DFT results

According to DFT-PBEsol, a (111)-oriented ordered Ta1.5Nb0.5Si surface [Cmmm] has a γ_surf of 2.78 J/m².
At the r2SCAN+rVV10 level, In2 Sm5 Te2 [Cmce] shows a bulk modulus B_0 of 61 GPa.